Computed values

formula	space group	case	observed	method	remark	result
Ag5SbS6	C2/m	-	-	DFT (r2SCAN)	-	reflectance at 450 nm 22 %; reflectance at 550 nm 20 %; reflectance at 633 nm 27 %; reflectance at 650 nm 32 %
cubic strontium difluoride	-	at 300 K	-	DFT (r2SCAN)	-	frequency at 50% cumulative lattice thermal conductivity 77 cm-1; frequency at 90% cumulative lattice thermal conductivity 226 cm-1
Ca2Ni3ZnGe4	P-4m2, #115	-	-	DFT (r2SCAN)	-	DOS at the Fermi level 0.43 per eV per atom
AlBNP	Pmc2_1, #26	neutral B antisite on the Al site, 64-atom cell, from the pure elements	-	DFT (r2SCAN)	-	defect formation energy 1.99 eV
trimagnesium diphosphide	R-3c, #167	-	Mg3P2 (Ia-3): band gap 1.6 eV (approximate value)	DFT (r2SCAN)	-	computed band gap 1.67 eV
MoPt3Zn2	P4/mmm, #123	-	-	DFT (r2SCAN)	-	volume per atom 14.5 Å3/atom
NaZn13-type LaCo13	-	-	-	DFT-PBEsol	-	current-weighted carrier mean free path ℓ (300 K) 16 nm; conductivity spin polarization (σ_maj − σ_min)/(σ_maj + σ_min) 94 %
Li3Cr2ZrS6	C2/m	-	-	DFT (r2SCAN)	-	plasma energy 1.10 eV; rms electron group velocity at EF 1.35 ×10⁵ m/s; ρ0λ product 58.8 ×10⁻¹⁶ Ω m²; minimum plasma frequency 0.77 eV; largest principal plasma frequency 1.26 eV; resistivity–mean free path product along the best axis 45.4 ×10⁻¹⁶ Ω m²
Au2AgIn2Sn	P-4m2, #115	-2.25% biaxial strain in the (001) plane, other dimensions held	-	PET-OMAD-S (machine-learned potential)	-	total energy per atom referenced to zero strain 11.88 meV per atom; average in-plane stress (tensile positive) -3.990 GPa
LiAlAs2O7	C2, #5	at 300 K	-	DFT (r2SCAN)	-	median mean free path of heat-carrying phonons 17 nm; median speed of heat-carrying phonons 3.4 km/s; τ_median of heat-conducting phonons 4.8 ps
CaGa4O7	C2/c	(100) surface, ending in O over Ga, from the bulk band edges	-	hybrid DFT (HSE06)	-	surface electron affinity (EA) 3.57 eV
Ti2NiIr	Fmmm, #69	-	-	DFT (r2SCAN)	-	Ti 3d partial density of states at the Fermi level per eV per Ti atom 1.14; Ni 3d partial density of states at the Fermi level per eV per Ni atom 0.75; Ir 5d partial density of states at the Fermi level per eV per Ir atom 0.21
Mg7(HPO4)4(PO4)2	P-1	-	-	DFT (r2SCAN)	-	computed band gap 6.06 eV
SrYZn2	P4/mmm	-	-	DFT (r2SCAN)	-	DOS at the Fermi level 0.56 per eV per atom
YAg2ScO4	P-3m1, #164	-	-	DFT (r2SCAN)	-	bulk elastic modulus 123 GPa
a-SiO2 with a Zr3Al overlayer	-	-	-	r2SCAN with HSE06 band edges	a learned potential made the glass; doubtful	hole injection barrier 5.56 eV
Sr2Ag4Ga3Sn	P-4m2	-	-	DFT (r2SCAN)	-	energy width ΔE of the hyperbolic window 0.00 eV; average imaginary part of the interband relative permittivity (800–2500 nm) 42
Ta3RuB7	Cmcm, #63	-	-	DFT (r2SCAN)	-	N(EF) with SOC 0.21 per eV per atom; cohesive energy with SOC 7.10 eV per atom
Na3AlP2	Ibam	-	-	DFT (r2SCAN)	-	mean Na Bader volume 10.8 Å3; mean Al Bader volume 6.5 Å3; mean P Bader volume 47.5 Å3
orthorhombic tungsten hemicarbide (010)	-	W2C-terminated, with W2C beneath	-	DFT (r2SCAN)	-	direction-averaged surface stress (tensile positive) 1.2 N/m
NbMn2Pd9	P4/mmm, #123	-	-	DFT (r2SCAN)	-	d(log moment)/d(log volume) 0.25; K 174 GPa
Nb2SC MAX phase (11-20)	P6_3/mmc, #194	6.5 Å film	-	AM05	-	density of electronic states g(E) within roughly 0.2 eV on either side of the Fermi level 0.711 states/eV per atom
SrSnTeO6	P312	O vacancy	-	r2SCAN with HSE06 band edges	further charges may be stable	no. of unpaired electrons for defect charge +2 0.00; no. of unpaired electrons for defect charge +1 1; no. of unpaired electrons for defect charge 0 0.00
Ta6Mn5Fe	Immm, #71	-	-	DFT (r2SCAN)	-	maximum spin moment within an atomic sphere 1.32 μB